Ag<sub>4</sub>RuO<sub>5</sub> [P-1] was studied in r2SCAN, where its maximum magnetic moment on an individual atom equals 1.31 μB, its magnetisation μ<sub>0M</sub> equals 0.00 T and its E(lowest non-FM order) − E(FM) equals -57 meV per magnetic atom.
Within r2SCAN, La<sub>2</sub>Mn<sub>3</sub>ZnGe<sub>4</sub> [P-4m2] (remark: metallic, and in good metals electrons carry most of the heat) is found to have a bulk modulus divided by modulus of rigidity of 1.44, a longitudinal sound velocity v<sub>L</sub> of 4.77 km s⁻¹, a transverse wave speed c<sub>T</sub> of 2.86 km s⁻¹, an average elastic wave velocity v<sub>m</sub> of 3.16 km s⁻¹, a Θ<sub>D</sub> of 349 K and a κ<sub>min</sub> of 0.80 W/mK.
Within r2SCAN, Ca<sub>3</sub>Zn<sub>4</sub>Si<sub>4</sub> [Immm] is found to have a Zn 3d electron count per atom (filled states) of 10, an occupied Zn 3d band center relative to the Fermi level of -8.09 eV, a Si 3p electron count per atom (filled states) of 4.0 and an occupied Si 3p band center relative to the Fermi level of -2.99 eV.
Within r2SCAN+rVV10, ThO<sub>2</sub>(110) [Fm-3m]/Cu<sub>3</sub>VS<sub>4</sub>(110) [P-43m] is found to have an ideal work of separation of 1.02 J m-2, a shortest film–substrate distance of 1.89 Å and an interface dipole potential of -1.56 eV.